Computed values

GaRu3Hf2 (P4/mmm) by r²SCAN → total DOS at the Fermi energy calculated with SOC 0.35 per eV per atom